DFT results

1. La$_{5}$Ni$_{2}$ (No. 15), temperature: melting, phases: both: ab initio molecular dynamics (r2SCAN, at a learned potential's melting point) volume of the crystal at the calculated melting point, by ab initio dynamics 30.01 Å³ per atom